formula; space group; method; result
intermetallic Sc5ZrAl6; Immm; r2SCAN meta-GGA; magnetic moment per atom 0.0 μB per atom
Ti6Si2B; P-62m; r2SCAN meta-GGA; bulk elastic modulus 158 GPa
BaAsO3; R3m; GGA-PBEsol; conduction-band effective mass 0.45 m_0
Ca2GaIrO6; P21/c; r2SCAN meta-GGA; "m*_DOS (electrons) 9.6 m_0; CB effective density of states at 300 K 7.5e+20 cm^-3; energy difference from the first conduction band to the next with the same spin 0.00 eV; effective mass of holes 11 m_0; hole density-of-states effective mass 10 m_0; hole effective density of states (Nv) at 300 K 8.4e+20 cm^-3"